## RbLi2BiBr3Cl3 (space group P1, triclinic)
r²SCAN+D4 results
remark: doubtful: it includes the strain energy of another functional's geometry
E_mix (ref. RbLi2BiCl6 and RbLi2BiBr6, both R-3): -1.345 meV/atom